Simulation summary

PrTi₂Ir₂ (space group I4/mmm) by DFT-r2SCAN -> bulk modulus B_0 148 GPa